DFT results

- CrCoIr2 in Pmm2, 193Ir Mössbauer spectrum: DFT-r2SCAN mean isomer shift against Ir metal 0.81 mm/s
- Y6Pt13Al4 in Im-3m: DFT-r2SCAN rms displacement along one axis at 0 K (Y) 0.039 Å, rms displacement along one axis at 0 K (Pt) 0.031 Å, rms displacement along one axis at 0 K (Al) 0.050 Å
- tetragonal CoMnSe2 in P-4m2: DFT-HSE06 computed band gap 1.20 eV
- orthorhombic HgCd2Te3 in Cmc21: r2SCAN+rVV10 electron density of states mass 0.062 m_e, effective density of conduction states at 300 K 3.9e+17 per cm³, distance to the next conduction band 0.81 eV, hole mass 0.78 m_e, hole density of states mass 1.2 m_e, effective density of valence states at 300 K 3.3e+19 per cm³
- monoclinic ordered Zn0.5Cd0.5Se in Cm: r2SCAN+SOC formation energy -0.78 eV/atom
- orthorhombic ScMn2GeC in Cmcm: DFT-r2SCAN electrons per atom (filled shells, Ge 4p) 3.2, band centre from the Fermi level (filled shells, Ge 4p) -3.47 eV, electrons per atom (filled shells, C 2p) 3.4, band centre from the Fermi level (filled shells, C 2p) -3.26 eV
- trigonal Pb3SeTe2 in P-3m1: rev-vdW-DF2 formation energy -0.45 eV/atom
- CdSiAsP in I212121: HSE06 with spin–orbit coupling undoped conductivity over relaxation time (a, 900 K) 6.1e-05 ×10¹⁸ per Ω m s, undoped conductivity over relaxation time (b, 900 K) 6.2e-05 ×10¹⁸ per Ω m s, undoped conductivity over relaxation time (c, 900 K) 5.4e-05 ×10¹⁸ per Ω m s
- rhombohedral CuNi2Mn3(PO4)6 in R3: DFT-r2SCAN shear modulus 51 GPa, Young's modulus 135 GPa
- tetragonal La2NiRh3Si4 in P-4m2: DFT-r2SCAN electrons per atom (filled shells, La 5d) 2.2, band centre from the Fermi level (filled shells, La 5d) -2.82 eV, electrons per atom (filled shells, La 4f) 0.2, band centre from the Fermi level (filled shells, La 4f) -2.01 eV, electrons per atom (filled shells, Ni 3d) 8.8, band centre from the Fermi level (filled shells, Ni 3d) -2.23 eV
- orthorhombic ordered Ba0.5Sr0.5IBr in Pmn21: DFT-HSE06 computed band gap 4.54 eV
- Sr2MnSnO6 in I4/m, +2.4% biaxial strain in the (001) plane, other dimensions held: DFT-HSE06 computed band gap 1.56 eV